Computed values

[HSE06 hybrid DFT] amorphous La2O3, sodium interstitial defect (Na_i) (remark: this method failed its lab check; a learned potential made the glass; the carrier often lies away from the defect): SD of the (+1/0) level above E_V over sites = 0.13 eV
[r2SCAN meta-GGA] ZnGa [Cmcm, No. 63]: compression modulus = 74 GPa
[r2SCAN meta-GGA] CaRh2P2 [P-3m1, No. 164]: 450 nm reflectance = 52 %, 550 nm reflectance = 46 %, 633 nm reflectance = 44 %, 650 nm reflectance = 43 %
[PBEsol + SOC] Sc4PdPt2Zn [R-3m, No. 166]: Eliashberg coupling constant λ = 0.54, proportion of the total e-ph coupling strength λ carried by the three lowest-lying branches = 45 %, SC transition temperature (Tc) = 0.81 K, anisotropic superconducting transition temperature = 0.97 K, McMillan T_c = 0.95 K, Tc (Allen-Dynes) = 0.97 K